| Formula | Symmetry | Method | Result |
|---|---|---|---|
| FeGa<sub>2</sub>Ir<sub>4</sub>Mg | P4/mmm | DFT-r2SCAN | states at the Fermi level per eV per atom of its element (Fe 3d) 0.14; states at the Fermi level per eV per atom of its element (Ir 5d) 0.21; states at the Fermi level per eV per atom of its element (Ga 4s) 0.013; states at the Fermi level per eV per atom of its element (Ga 4p) 0.073 |
| AsLa<sub>6</sub>Te<sub>5</sub> | C2/m | r²SCAN+rVV10 | states at the Fermi level per eV per atom of its element (La 5d) 0.82; states at the Fermi level per eV per atom of its element (La 4f) 0.16; states at the Fermi level per eV per atom of its element (As 4s) 0.002; states at the Fermi level per eV per atom of its element (As 4p) 0.051; states at the Fermi level per eV per atom of its element (Te 5s) 0.004; states at the Fermi level per eV per atom of its element (Te 5p) 0.064 |
| Eu5Sn3S12 | Pmc21 | DFT-r2SCAN | states at the Fermi level per eV per atom of its element (Eu 5d) 0.049; states at the Fermi level per eV per atom of its element (Eu 4f) 3.92; states at the Fermi level per eV per atom of its element (Sn 5s) 0.008; states at the Fermi level per eV per atom of its element (Sn 5p) 0.006; states at the Fermi level per eV per atom of its element (S 3p) 0.082 |
| SmCuSb2 | P4/nmm | DFT-r2SCAN | states at the Fermi level per eV per atom of its element (Sm 5d) 0.25; states at the Fermi level per eV per atom of its element (Cu 3d) 0.10; states at the Fermi level per eV per atom of its element (Sb 5s) 0.027; states at the Fermi level per eV per atom of its element (Sb 5p) 0.35 |
| Ag<sub>3</sub>Ca<sub>2</sub>Y | P4/mmm | DFT-r2SCAN | states at the Fermi level per eV per atom of its element (Ca 3d) 0.75; states at the Fermi level per eV per atom of its element (Y 4d) 0.87; states at the Fermi level per eV per atom of its element (Ag 4d) 0.041 |
| CaIr<sub>4</sub>LaSi<sub>4</sub> | P4/mmm | DFT-r2SCAN | states at the Fermi level per eV per atom of its element (Ca 3d) 0.29; states at the Fermi level per eV per atom of its element (La 5d) 0.66; states at the Fermi level per eV per atom of its element (La 4f) 0.073; states at the Fermi level per eV per atom of its element (Ir 5d) 0.22; states at the Fermi level per eV per atom of its element (Si 3p) 0.17 |
| F<sub>9</sub>K<sub>3</sub>Na<sub>2</sub>Tl | P-3m1 | DFT-r2SCAN | states at the Fermi level per eV per atom of its element (Tl 6s) 0.00; states at the Fermi level per eV per atom of its element (Tl 6p) 0.001; states at the Fermi level per eV per atom of its element (F 2p) 1.07 |
| AuPt<sub>6</sub>Sn | P4/mmm | DFT-r2SCAN | states at the Fermi level per eV per atom of its element (Pt 5d) 1.08; states at the Fermi level per eV per atom of its element (Au 5d) 0.40; states at the Fermi level per eV per atom of its element (Sn 5s) 0.26; states at the Fermi level per eV per atom of its element (Sn 5p) 0.12 |
| NiAs-type scandium monotelluride | - | r²SCAN+rVV10 | states at the Fermi level per eV per atom of its element (Sc 3d) 1.17; states at the Fermi level per eV per atom of its element (Te 5s) 0.003; states at the Fermi level per eV per atom of its element (Te 5p) 0.037 |
| TiMn3P2 | C2/m | DFT-r2SCAN | states at the Fermi level per eV per atom of its element (Ti 3d) 0.69; states at the Fermi level per eV per atom of its element (Mn 3d) 0.52; states at the Fermi level per eV per atom of its element (P 3p) 0.10 |
| AlSnSe2 | I4/mcm | r²SCAN+rVV10 | states at the Fermi level per eV per atom of its element (Al 3p) 0.079; states at the Fermi level per eV per atom of its element (Sn 5s) 0.053; states at the Fermi level per eV per atom of its element (Sn 5p) 0.77; states at the Fermi level per eV per atom of its element (Se 4p) 0.040 |
| Ca<sub>3</sub>Pd<sub>4</sub>Si<sub>2</sub> | C2/m | DFT-r2SCAN | states at the Fermi level per eV per atom of its element (Ca 3d) 0.26; states at the Fermi level per eV per atom of its element (Pd 4d) 0.20; states at the Fermi level per eV per atom of its element (Si 3p) 0.54 |
| MgPtAl4 | Cmcm | DFT-r2SCAN | states at the Fermi level per eV per atom of its element (Pt 5d) 0.13; states at the Fermi level per eV per atom of its element (Al 3p) 0.28 |
| NiPt<sub>5</sub>Zn<sub>2</sub> | Pbam | DFT-r2SCAN | states at the Fermi level per eV per atom of its element (Ni 3d) 1.00; states at the Fermi level per eV per atom of its element (Pt 5d) 0.63; states at the Fermi level per eV per atom of its element (Zn 3d) 0.022 |
| thorium diantimonide (ThSb<sub>2</sub>) | P4/nmm | r²SCAN+rVV10 | states at the Fermi level per eV per atom of its element (Th 6d) 0.13; states at the Fermi level per eV per atom of its element (Th 5f) 0.18; states at the Fermi level per eV per atom of its element (Sb 5s) 0.022; states at the Fermi level per eV per atom of its element (Sb 5p) 0.31 |
| BaCaZn<sub>2</sub> | Amm2 | DFT-r2SCAN | states at the Fermi level per eV per atom of its element (Ba 5d) 1.10; states at the Fermi level per eV per atom of its element (Ca 3d) 0.57; states at the Fermi level per eV per atom of its element (Zn 3d) 0.006 |